First-principles data

orthorhombic BiSnGaSr₂ (space group Pmmn)
functional: r2SCAN+rVV10
gallium 4s occupation number per atom: 1.2
barycentre of the filled part of the Ga 4s band referenced to the Fermi energy: -6.68 eV
gallium 4p occupation number per atom: 2.3
tin 5s occupation number per atom: 1.5
barycentre of the filled part of the Sn 5s band referenced to the Fermi energy: -7.13 eV
tin 5p occupation number per atom: 3.4

orthorhombic AgAu₂Sb (space group Pmc2₁)
functional: r²SCAN
antimony 5p occupation number per atom: 3.5
barycentre of the filled part of the Sb 5p band referenced to the Fermi energy: -3.80 eV

monoclinic MnZnAc₂O₆ (space group C2/m)
functional: r2SCAN+U
actinium 5f occupation number per atom: 0.4
Ac 5f-band center vs. VBM (occupied states): -2.35 eV
oxygen 2p occupation number per atom: 4.9
O 2p-band center vs. VBM (occupied states): -2.17 eV

orthorhombic CaLiCs₂Cl₅ (space group Cmc2₁)
functional: r2SCAN+rVV10
cesium 5p occupation number per atom: 6.0
Cs 5p-band center vs. VBM (occupied states): -5.86 eV
chlorine 3p occupation number per atom: 5.8
Cl 3p-band center vs. VBM (occupied states): -1.06 eV

NaBaEuSi3O9 (space group P212121)
functional: r²SCAN
barium 5p occupation number per atom: 5.9
Ba 5p-band center vs. VBM (occupied states): -10.30 eV
europium 5d occupation number per atom: 1.1
Eu 5d-band center vs. VBM (occupied states): -3.05 eV
europium 4f occupation number per atom: 6.2
Eu 4f-band center vs. VBM (occupied states): -0.79 eV

trigonal CdBiLiF₆ (space group P-31c)
functional: r²SCAN
fluorine 2p occupation number per atom: 5.7
F 2p-band center vs. VBM (occupied states): -2.75 eV

trigonal SnRh₂Tl₂S₆ (space group P-31m)
functional: r²SCAN
thallium 6s occupation number per atom: 1.9
Tl 6s-band center vs. VBM (occupied states): -4.72 eV
thallium 6p occupation number per atom: 0.9
rhodium 4d occupation number per atom: 7.8
Rh 4d-band center vs. VBM (occupied states): -2.37 eV
tin 5s occupation number per atom: 1.3

tetragonal OsRb₂O₂Cl₄ (space group I4/mmm)
functional: r2SCAN+rVV10
chlorine 3p occupation number per atom: 5.5
Cl 3p-band center vs. VBM (occupied states): -2.40 eV

monoclinic La₆PTe₃S₂ (space group C2/m)
functional: r2SCAN+rVV10
lanthanum 5d occupation number per atom: 2.1
lanthanum 4f occupation number per atom: 0.2
barycentre of the filled part of the La 4f band referenced to the Fermi energy: -2.30 eV
phosphorus 3p occupation number per atom: 3.7
barycentre of the filled part of the P 3p band referenced to the Fermi energy: -2.82 eV
tellurium 5s occupation number per atom: 1.6

Cs3Te2S (space group P-62m)
functional: r2SCAN+rVV10
sulfur 3p occupation number per atom: 4.9
S 3p-band center vs. VBM (occupied states): -2.06 eV

orthorhombic Ga₅AgSc₆ (space group Cmmm)
functional: r²SCAN
scandium 3d occupation number per atom: 1.9
barycentre of the filled part of the Sc 3d band referenced to the Fermi energy: -1.90 eV
silver 4d occupation number per atom: 9.7
barycentre of the filled part of the Ag 4d band referenced to the Fermi energy: -5.37 eV
gallium 4s occupation number per atom: 1.2
barycentre of the filled part of the Ga 4s band referenced to the Fermi energy: -6.66 eV

orthorhombic UPdKSe₃ (space group Cmcm)
functional: r2SCAN+rVV10
potassium 3p occupation number per atom: 6.0
K 3p-band center vs. VBM (occupied states): -14.03 eV
palladium 4d occupation number per atom: 9.2
Pd 4d-band center vs. VBM (occupied states): -2.33 eV
uranium 6d occupation number per atom: 2.7
uranium 5f occupation number per atom: 2.9

C19H11Cl2N3O2S (space group P-1)
functional: r2SCAN+rVV10
carbon 2p occupation number per atom: 2.7
C 2p-band center vs. VBM (occupied states): -5.22 eV
hydrogen 1s occupation number per atom: 0.7
H 1s-band center vs. VBM (occupied states): -6.30 eV
oxygen 2p occupation number per atom: 4.6
O 2p-band center vs. VBM (occupied states): -4.10 eV

tetragonal Ga₃ZnAu₄Ca₂ (space group P-4m2)
functional: r²SCAN
gold 5d occupation number per atom: 9.6
barycentre of the filled part of the Au 5d band referenced to the Fermi energy: -5.13 eV
zinc 3d occupation number per atom: 10
barycentre of the filled part of the Zn 3d band referenced to the Fermi energy: -7.54 eV
gallium 4s occupation number per atom: 1.5
barycentre of the filled part of the Ga 4s band referenced to the Fermi energy: -6.53 eV

triclinic NbBa₃O₆ (space group P1)
functional: r²SCAN
barium 5p occupation number per atom: 5.9
Ba 5p-band center vs. VBM (occupied states): -10.66 eV
niobium 4d occupation number per atom: 2.6
Nb 4d-band center vs. VBM (occupied states): -2.98 eV
oxygen 2p occupation number per atom: 5.1
O 2p-band center vs. VBM (occupied states): -1.58 eV

tetragonal ordered Sn₀.₂₅Ge₀.₂₅Si₀.₅ (space group I-42d)
functional: r²SCAN
tin 5s occupation number per atom: 1.3
Sn 5s-band center vs. VBM (occupied states): -8.03 eV
tin 5p occupation number per atom: 2.6
Sn 5p-band center vs. VBM (occupied states): -3.40 eV
germanium 4s occupation number per atom: 1.3
Ge 4s-band center vs. VBM (occupied states): -9.55 eV